DFT results

Crystal  Symmetry  System  Theory  Midgap formation energy [eV]
ordered Mg0.25Hg0.5Cd0.25Te  I-42m, tetragonal  Li on the Hg site (Li(Hg)), in the growth that favours it most  r²SCAN+rVV10 with HSE06 band edges  0.31